DFT results

We ran r2SCAN meta-GGA on a neutral vacancy on the O sublattice in Ba7LaIn4Ta4O24 (P-42m) and found that its vacancy-induced change in total magnetic moment is 2 μ_B.
We ran r²SCAN+rVV10 on a neutral vacancy on the Bi sublattice in LaBi3S6 (P21/m) and found that its vacancy-induced change in total magnetic moment is 0.00 μ_B.